crystal  space group  theory  remark  result
WZnGa2  I-4m2  DFT-PBEsol  -  crystallographic density D_x 11.15 g/cm3; avg. NN distance r_NN 2.599 Å; unit-cell edge length a 3.676 Å; unit-cell edge length c 8.568 Å; mean distance d_avg of the 12 nearest atoms from the Ga site 2.748 Å
Si3(BO3)4  F-43c  r2SCAN+rVV10  -  crystallographic density D_x 1.87 g/cm3; formation energy with respect to competing phases 64 meV per atom; cohesive energy 6.59 eV/atom
tetragonal lanthanum manganese silicide LaMn2Si2  I4/mmm  DFT (r2SCAN)  -  crystallographic density D_x 5.47 g/cm3; formation energy with respect to competing phases -81 meV per atom; cohesive energy 4.58 eV/atom; density of states at the Fermi energy 0.58 per eV per atom
Ba4Mn2As2Te3  I4/mmm  r2SCAN+rVV10  -  crystallographic density D_x 5.86 g/cm3; formation energy with respect to competing phases 79 meV per atom; cohesive energy 4.21 eV/atom
monoclinic indium chromium oxide In2CrO3  P21/c  r2SCAN+U  -  crystallographic density D_x 6.04 g/cm3; formation energy with respect to competing phases 66 meV per atom
amorphous 55SiO2-36CaO-9MgO (mol%)  -  r2SCAN+rVV10  a learned potential made the glass  dens. 2.749 g/cm3; elastic modulus 72.984 GPa; avg. CN of cations 4.825; mean nearest-neighbour bond distance 2.011 Å; energy of formation ΔE_f -3.148 eV/atom
monoclinic intermetallic Sr2PdCu  P21/m  DFT (r2SCAN)  -  crystallographic density D_x 5.17 g/cm3; formation energy with respect to competing phases 8 meV per atom; cohesive energy 3.25 eV/atom; density of states at the Fermi energy 0.45 per eV per atom
trigonal scandium hafnium nitride ScHf2N3  P-3m1  DFT (r2SCAN)  -  crystallographic density D_x 10.69 g/cm3; formation energy with respect to competing phases 11 meV per atom; cohesive energy 7.26 eV/atom; density of states at the Fermi energy 0.24 per eV per atom